Computed values

Ag₇AsS₆ (space group P2₁3, no. 198) by r²SCAN => G 14.1 GPa, elastic modulus 38.6 GPa, Poisson's ratio 0.37, mass density 5.85 g cm⁻³, bulk modulus 48.6 GPa, universal elastic anisotropy index 0.11 [experiment: density 5.96 g/cm³ (billingsleyite)]
Cs₂O₇U₂ (space group C2/m, no. 12), hole carriers by HSE06+SOC => Seebeck coefficient S at T = 300 K and doping concentration 1e+18 cm⁻³ 607 μV/K, Seebeck coefficient S at T = 300 K and doping concentration 1e+19 cm⁻³ 409 μV/K, Seebeck coefficient S at T = 300 K and doping concentration 1e+20 cm⁻³ 217 μV/K, Seebeck coefficient S at T = 300 K and doping concentration 1e+21 cm⁻³ 55 μV/K
I₄LiNa₂Tl (space group Cmmm, no. 65), (010) plane strained biaxially by -0.5% by r²SCAN => distance from Tl to its farthest first-shell neighbor 3.453 Å, out-of-plane strain normal to (010) 0.295 %
Cu2CdGeSe3S (space group Cm) by r²SCAN => heat capacity per unit mass at constant volume and 298 K 0.324 J/g·K
Ag₂Sr₃ (space group R3̄, no. 148) by r²SCAN => a-axis plasma energy 2.3 eV, plasma energy along the c axis 2.8 eV
C₆H₆N₂O₂ (space group Pna2₁, no. 33) by rVV10 (remark: without LO-TO splitting) => maximum zone-center phonon frequency (no LO-TO splitting) 3354 1/cm
MgS₂ (space group Pa3̄, no. 205) by r²SCAN => average vibrational frequency of the magnesium atoms 239 1/cm, average vibrational frequency of the sulfur atoms 256 1/cm
CuPt₅ (space group P4/mmm, no. 123), neutral Cu vacancy, 24-atom simulation cell, Pt-rich chemical potentials by r2SCAN+D3(BJ) => energy of formation 1.35 eV
Ag₂P₃ (space group C2/m, no. 12), O on the P site, Wyckoff position 4i (0.32, 0, 0.03), at the chemical potential limit that most favours the defect by r2SCAN with HSE06 band edges => formation energy at the VBM for charge state +1 1.94 eV, formation energy at the VBM for charge state -1 3.09 eV
HfSe₄Te (space group P2/m, no. 10), two-dimensional structure, 2 monolayers by HSE06+D3(BJ) => surface electron affinity χ 4.47 eV
CCo₂CrZn (space group P4/mmm, no. 123) by r²SCAN => average Cr Bader charge 0.93 e, average Co Bader charge 0.23 e, average Zn Bader charge 0.01 e, average C Bader charge -1.41 e
CsF₈H₂W (space group P1̄, no. 2) by r2SCAN+U => formation energy relative to the convex hull 29 meV atom⁻¹, mass density 3.92 g cm⁻³
HfAgSn2 (space group P4/mmm) by DFT-LDA => cell volume per atom 20.1 Å³/atom
Ba2Mg12Si7 (space group P-3) by r²SCAN => G 42.9 GPa, elastic modulus 101 GPa, Poisson's ratio 0.18, mass density 2.72 g cm⁻³, bulk modulus 52.8 GPa, universal elastic anisotropy index 0.05
YRh4ZnIn2 (space group P4/mmm) by r²SCAN => magnitude of CQ(Zn) 0.803 MHz, highest nuclear quadrupole resonance frequency of zinc 0.241 MHz
Li₃P₇ (space group P2₁2₁2₁, no. 19) by r²SCAN => maximum longitudinal piezoelectric stress coefficient 0.14 C/m², maximum longitudinal piezoelectric strain coefficient 5.0 pC/N, largest piezoelectric shear constant d 10.2 pC/N, magnitude of the hydrostatic piezoelectric coefficient dh 0.0 pC/N, maximum g33 over all directions 56.2 mV m/N, (k_t²)_max 0.5 %
6H-perovskite Ba₃BiO₉Ru₂ by r²SCAN => effective mass of electrons 25.00 m_0
HfN₃NbTa (space group P3m1, no. 156) by TPSS => cell volume per atom 11.1 Å³/atom
Ca3UZr2P6 (space group C2/m) by r²SCAN => unsigned on-site spin magnetic moment (U, w/ SOC) 1.51 μ_B
CaPd₅ (space group F4̄3m, no. 216) by PET-OMat-S (machine-learned potential) => enthalpy of formation -0.34 eV atom⁻¹
As₂NbSi₂Ta (space group P4mm, no. 99) by r²SCAN => resistivity ρ at 300 K 48.3 uOhm cm
Al₅Pd₄Ti (space group P4/mmm, no. 123), 600 K by r²SCAN (remark: metallic, and in good metals electrons carry most of the heat; the lattice part leaves out scattering by electrons, so may be too high) => phonon thermal conductivity (κph) 1.8 W/mK, isotopically pure lattice thermal conductivity 1.8 W/mK, phonon thermal conductivity for a grain size of 100 nm 1.5 W/mK, thermal diffusivity of the lattice 0.63 mm²/s, isochoric volumetric heat capacity 2.77 MJ/(m³ K), heat-capacity-weighted mean anharmonic linewidth relative to frequency (%) 4.3
Br₆CsSnY (space group P312, no. 149) by r2SCAN+rVV10 => mass density 3.69 g cm⁻³
Ga₂Ta₃ (space group P4/mbm, no. 127) by PBEsol+SOC => plasma frequency ωp 3.6 eV, RMS Fermi speed 0.50 ×10⁶ m/s, spin-summed density of states at the Fermi energy 0.32 per eV per atom, λe-ph 0.20, transport e-ph coupling strength (λtr) 0.21, phonon energy at 50% of the integrated transport EPC strength λtr 14 meV